DFT results

r2SCAN + SOC run on SnCdCu2Te3S in Cm (remark: The undoped crystal's own electrons and holes change the coefficient by 10 μV/K or more up to 10¹⁸ per cm³ at 300 K, up to 10¹⁹ at 600 K and up to 10²⁰ at 900 K, and the second set's often at heavier doping and lower temperature too. Those values, of which some even have their sign reversed, hang on the gap, and on giving electrons and holes the same relaxation time. r2SCAN usually makes a gap too narrow. HSE06 gives these bands a gap of 0.62 eV) finished: thermopower of the undoped material at 300 K assuming DOS-proportional scattering = -213 uV/K, thermopower of the undoped material at 600 K assuming DOS-proportional scattering = -155 uV/K, thermopower of the undoped material at 900 K assuming DOS-proportional scattering = -122 uV/K
DFT-r2SCAN run on Nb2Cu3O8 in P-1, at 600 K finished: median velocity of phonons carrying heat along the worst-conducting direction = 1.7 km s⁻¹, median phonon lifetime (heat-carrying modes, minimum-κ direction) = 5.6 ps
DFT-r2SCAN run on AgGdSi in P-62m finished: average partial charge on gadolinium by Bader partitioning = 1.52 e, average partial charge on silver by Bader partitioning = -0.46 e, average partial charge on silicon by Bader partitioning = -1.06 e
r2SCAN+U run on MoInO4 in Cmmm finished: G = 88 GPa, Young's modulus = 232 GPa
DFT-r2SCAN run on Be2RaAs2 in I4/mmm finished: As 4s orbital occupancy per atom = 1.4, arsenic 4s band centre (filled states only, valence band top at zero) = -10.55 eV, As 4p orbital occupancy per atom = 4.1, arsenic 4p band centre (filled states only, valence band top at zero) = -2.73 eV
DFT-r2SCAN run on In2Pt3Sc2 in C2/m finished: electric field gradient Vzz at Sc = -2.52 ×10²¹ V/m², Sc-site field-gradient asymmetry parameter = 0.30, Sc quadrupolar coupling constant CQ (absolute value) = 13.4 MHz, highest nuclear quadrupole resonance frequency of scandium = 2.84 MHz, electric field gradient Vzz at In = 10.5 ×10²¹ V/m², In-site field-gradient asymmetry parameter = 0.44
DFT-r2SCAN run on ZnAg2SiO4 in Pc, Nb_Si, 1 in 4 finished: calculated largest gap near EF = 0.952 eV, calculated energy separation between the highest filled and lowest empty states = 0.000 eV
r2SCAN+rVV10 run on VFeSe2 in P-4m2 finished: 3d-projected local density of states at the Fermi level per eV per iron atom = 1.03, 3d-projected local density of states at the Fermi level per eV per vanadium atom = 0.42, 4p-projected local density of states at the Fermi level per eV per selenium atom = 0.046
DFT-r2SCAN run on Sc9Ni5Ge8 in Immm finished: cell volume per atom = 16.9 Å3/atom
DFT-r2SCAN run on Mn3Zr2Ge in C2/m finished: formation energy from the elements = -0.34 eV per atom
DFT-PBEsol run on CuPbOSe in P4/nmm, wavelength: 555, thickness: 200 finished: minimum plasma energy over polarizations = 1.25 eV, Ep,mid/Ep,max of the three principal plasma energies = 1, 555 nm reflectivity = 17 %, negative of the ratio of the real to the imaginary part of the permittivity at 555 nm = 0.00, L* colour parameter = 48, color coordinate a* = -7
r2SCAN+rVV10 run on C32H28N10O4S2 in P-1 finished: electron density-of-states effective mass = 2.6 m0, effective conduction band density of states (300 K) = 1e+20 cm⁻³, energy distance from the lowest conduction band to the next = 0.59 eV, hole density-of-states effective mass = 20 m0, effective valence band density of states (300 K) = 2.2e+21 cm⁻³, energy separation ΔE to the next valence band = 0.00 eV
DFT-r2SCAN run on PdRhNiTa in Pmmm finished: imaginary dielectric function ε2 (interband only) at 0.5 eV = 8.0, imaginary dielectric function ε2 (interband only) at 0.75 eV = 14, imaginary dielectric function ε2 (interband only) at 1 eV = 25, imaginary dielectric function ε2 (interband only) at 1.25 eV = 31, imaginary dielectric function ε2 (interband only) at 1.5 eV = 39, imaginary dielectric function ε2 (interband only) at 2 eV = 46
r2SCAN + SOC run on ZnCu2GeSe2S2 in Pmn21, electrons (remark: The undoped crystal's own electrons and holes change the coefficient by 10 μV/K or more up to 10¹⁸ per cm³ at 900 K, and the second set's often at heavier doping and lower temperature too. Those values hang on the gap, and on giving electrons and holes the same relaxation time. r2SCAN usually makes a gap too narrow. HSE06 gives these bands a gap of 1.45 eV) finished: Seebeck coefficient S at T = 300 K and doping concentration 1e+18 cm⁻³ = -243 uV/K, Seebeck coefficient S at T = 300 K and doping concentration 1e+19 cm⁻³ = -91 uV/K, Seebeck coefficient S at T = 300 K and doping concentration 1e+20 cm⁻³ = -61 uV/K
DFT-HSE06 run on SiSe2 in P21/c finished: calculated minimum direct band gap = 3.09 eV
DFT-r2SCAN run on ZnCuMg in Imma finished: width of the energy range where the principal components of Re ε differ in sign = 0.00 eV, average interband ε₂ between 800 and 2500 nm = 49
r2SCAN+U+rVV10 shifted to the HSE06 gap run on Mn2LiRb3Cl8 in P-3m1 finished: ordinary-ray index of refraction at a wavelength of 589 nm = 1.65, n (E ∥ c, λ = 589 nm) = 1.68
DFT-r2SCAN run on ZnB2S4 in I-4 finished: mass per unit volume = 3.25 g/cm^3, formation energy ΔEcp relative to the most competing phases = 40 meV atom⁻¹, cohesive energy of the solid = 4.27 eV per atom
DFT-PBEsol run on Mn2OsSi in Pmmm (remark: doubtful) finished: lowest zone-centre optic mode frequency (negative when imaginary) = 123.8 1/cm
r2SCAN+rVV10 run on AlCaRbTe3 in Cmcm finished: tellurium 5p band centre (filled states only, valence band top at zero) = -1.74 eV
r2SCAN + SOC run on MnCu3S4 in P-43m finished: orbital magnetic moment of copper with spins along c = 0.010 μB, mL(Cu) with spins along the a direction = 0.006 μB
HSE06 + SOC run on zinc selenide/Hg0.0625Mg0.9375S on ZnSe(110) finished: conduction-band edge of Hg0.0625Mg0.9375S above that of ZnSe = 0.160 eV, valence-band edge of ZnSe above that of Hg0.0625Mg0.9375S = 1.311 eV, calculated bandgap of ZnSe = 2.323 eV, calculated bandgap of Hg0.0625Mg0.9375S = 3.795 eV
DFT-HSE06 run on ErRbP2O7 in P21/c (remark: 4f levels left out) finished: calculated Eg = 6.89 eV
r2SCAN+U run on Ca2Fe(BO3)2 in C2/m finished: valence-band hole effective mass at an angle of 3° to a = 13 m0, hole effective mass along the b axis = 31 m0
r2SCAN+rVV10 run on GaBr2 in Pnna finished: electron band mass = 0.68 m0
DFT-r2SCAN run on AlZn in Cm finished: Zn 3d orbital occupancy per atom = 9.9, mean energy of the filled zinc 3d states measured from the Fermi level = -7.95 eV, Al 3p orbital occupancy per atom = 2.6, mean energy of the filled aluminum 3p states measured from the Fermi level = -4.54 eV
DFT-r2SCAN run on AlSr4Si3 in Pmm2 finished: bare Drude plasma energy = 2.12 eV, smallest principal Drude plasma energy ħω_p = 0.42 eV, position of the lowest plasmon resonance = 11.85 eV, solar energy absorption of an opaque layer = 61 %, light transmittance τv of a 10 nm layer = 33 %, width of the energy range where the principal components of Re ε differ in sign = 0.21 eV
DFT-r2SCAN run on Co2RbSe3 in Cmcm, at 300 K finished: 100 × F_cubic/F_harmonic at classical thermal displacements = 23, percent of heat-carrying phonon scattering due to four-phonon processes = 26, tunnelling contribution as a percentage of thermal conductivity = 17
DFT-r2SCAN run on CaWO4 in P2/c, at 300 K finished: median velocity of phonons carrying heat along the worst-conducting direction = 1.8 km s⁻¹, median phonon lifetime (heat-carrying modes, minimum-κ direction) = 3.9 ps
DFT-r2SCAN run on V4La11O26 in P-1 finished: bulk elastic modulus = 94 GPa
DFT-r2SCAN run on ZrHf3Ge2 in Fmm2 finished: Ge quadrupolar coupling constant CQ (absolute value) = 60.7 MHz, highest nuclear quadrupole resonance frequency of germanium = 10.1 MHz
DFT-r2SCAN run on MnAsSe in P21/c finished: mean-field critical temperature = 531 K, Curie–Weiss temperature = 531 K